Computed values

According to PET-OMat-S (machine-learned potential), tetragonal Hf2TiMoN4 (P4mm) has a cell volume V of 87.31 Å³ and a number of formula units Z of 1.

At the r2SCAN meta-GGA level, tetragonal CsKF2 (P4/mmm) shows a cell volume V of 94.82 Å³ and a number of atoms in the cell of 4.

According to DFT (PBEsol), tetragonal Li2AlInSe4 (I-4) has a cell volume V of 391.7 Å³ and a number of formula units Z of 2.

At the r2SCAN+rVV10 level, Cs2CuNbTe4 (Fddd) shows a cell volume V of 2485 Å³ and a number of atoms in the cell of 64.

According to SevenNet-l3i5+D3(BJ) (machine-learned potential), triclinic SnGe3Se4S4 (P1) has a cell volume V (12 atoms) of 307.8 Å³.

According to MACE-MPA-0 (machine-learned potential), hexagonal InAuO2 (P6_3/mmc) has a cell volume V (8 atoms) of 124.5 Å³ and a volume per atom of 15.57 Å³.

At the HSE12 level, orthorhombic Ta2Nb2Ni5 (Immm) shows a cell volume V of 245.4 Å³ and a number of atoms in the cell of 18.

At the r2SCAN meta-GGA level, rhombohedral calcium hexafluoroplatinate(IV) (R-3) shows a cell volume V (hexagonal axes, 24 atoms) of 351.6 Å³.

According to PET-OMat-S (machine-learned potential), rhombohedral Ga7P2N2Sb3 (R3m) has a cell volume V (hexagonal axes, 42 atoms) of 911.0 Å³.

At the SOGGA level, ScTi2N3 (P-3m1) shows a cell volume V (Z = 1) of 58.67 Å³.

According to r2SCAN meta-GGA, GaAl15C4O16 (Pm) has a cell volume V of 448.9 Å³ and a number of atoms in the cell of 36.

At the DFT (PBEsol) level, tetragonal Hf3Se (I-4) shows a cell volume V (32 atoms) of 621.7 Å³.